DFT results

With r2SCAN+U, we obtain for MgNi$_4$CoO$_8$ (space group P-1) an enthalpy of formation of -1.35 eV/atom.
Calculations on Pt3In2Si (space group Cmcm) with DFT-r2SCAN yield a 5d-projected local density of states at the Fermi level per eV per platinum atom of 0.18, a 5s-projected local density of states at the Fermi level per eV per indium atom of 0.062, a 5p-projected local density of states at the Fermi level per eV per indium atom of 0.29 and a 3p-projected local density of states at the Fermi level per eV per silicon atom of 0.27.